Task: estimate the r2SCAN+rVV10 result for C54 titanium digermanide (Fddd, No. 70).
Answer: volume of the unit cell 376.3 Å³, number of atoms in the cell 24 and volume per atom 15.68 Å³

Q: What does PBE+D3(BJ) give for gallium(II) sulfide (GaS) (R-3m, No. 166)?
A: The volume of the unit cell (hexagonal axes) is 258.1 Å³ and the number of formula units Z is 6.

Task: estimate the MACE-MPA-0 (machine-learned potential) result for InSc$_{2}$BN$_{4}$ (I-4m2, No. 119).
Answer: volume of the unit cell (16 atoms) 179.3 Å³

Q: What does r2SCAN+rVV10 give for Mg3Pd2Te7 (P-3m1)?
A: The volume of the unit cell is 606.5 Å³, the number of atoms in the cell is 24 and the volume per atom is 25.27 Å³.